First-principles data

Q: What does DFT-r2SCAN give for HfPt$_{2}$Zn (I4/mmm, tetragonal)?
A: The average Bader volume of Hf is 12.0 Å³, the average Bader volume of Pt is 19.9 Å³ and the average Bader volume of Zn is 11.8 Å³.

Q: What does DFT-r2SCAN give for Sc$_{2}$RhPtAl$_{4}$ (Amm2, orthorhombic)?
A: The average Bader volume of Sc is 11.6 Å³, the average Bader volume of Rh is 33.0 Å³, the average Bader volume of Pt is 35.0 Å³ and the average Bader volume of Al is 11.6 Å³.

Task: estimate the DFT-r2SCAN result for ScPd$_{2}$Au$_{2}$ (C2/m, monoclinic).
Answer: average Bader volume of Sc 10.0 Å³, average Bader volume of Pd 17.3 Å³ and average Bader volume of Au 19.6 Å³

Q: What does DFT-r2SCAN give for Nb$_{2}$O$_{2}$(SO$_{4}$)$_{3}$ (Pna2$_{1}$, orthorhombic)?
A: The average Bader volume of Nb is 9.8 Å³, the average Bader volume of S is 3.4 Å³ and the average Bader volume of O is 16.2 Å³.

Task: estimate the r²SCAN+rVV10 result for Cs$_{3}$PaU$_{2}$As$_{6}$ (C2/m, monoclinic).
Answer: average Bader volume of Cs 38.4 Å³, average Bader volume of Pa 22.1 Å³, average Bader volume of U 21.8 Å³ and average Bader volume of As 35.2 Å³

Q: What does DFT-r2SCAN give for Ag$_{4}$ScF$_{7}$ (C2/m, monoclinic)?
A: The average Bader volume of Ag is 19.2 Å³, the average Bader volume of Sc is 7.9 Å³ and the average Bader volume of F is 13.4 Å³.

Task: estimate the r²SCAN+rVV10 result for CsTl$_{2}$BiBr$_{6}$ (R3, rhombohedral).
Answer: average Bader volume of Cs 39.4 Å³, average Bader volume of Tl 33.9 Å³, average Bader volume of Bi 22.3 Å³ and average Bader volume of Br 42.0 Å³

Q: What does r²SCAN+rVV10 give for AgBiAuSe$_{3}$ (P2$_{1}$/m, monoclinic)?
A: The average Bader volume of Ag is 18.4 Å³, the average Bader volume of Bi is 24.1 Å³, the average Bader volume of Au is 21.9 Å³ and the average Bader volume of Se is 27.2 Å³.